First-principles data

DFT-r2SCAN run on tetragonal Cr1 Si1 V2 [P42/mmc] finished: E above hull = 0.0 meV per atom, crystal binding energy relative to isolated atoms = 4.81 eV/atom, density of states at the Fermi level = 0.52 per eV per atom, unrenormalized Sommerfeld coefficient γ0 = 4.84 mJ/(mol K²), calculated density = 6.13 g cm⁻³
DFT-r2SCAN run on monoclinic Hf1 Pt1 Zn11 [C2/m] finished: E above hull = 39 meV per atom, crystal binding energy relative to isolated atoms = 2.38 eV/atom, density of states at the Fermi level = 0.26 per eV per atom, unrenormalized Sommerfeld coefficient γ0 = 8.1 mJ/(mol K²), calculated density = 9.51 g cm⁻³, E_form (SOC) = -0.205 eV/atom